Calculated properties

We ran r²SCAN+rVV10 on RbMgAuS2 (No. 67) and found that its average Bader charge of Rb is 0.84 e, its average Bader charge of Mg is 1.67 e, its average Bader charge of Au is -0.06 e and its average Bader charge of S is -1.23 e.
We ran HSE06 on Ag2MnBr6 (No. 58) and found that its calculated E_gap is 0.0 eV.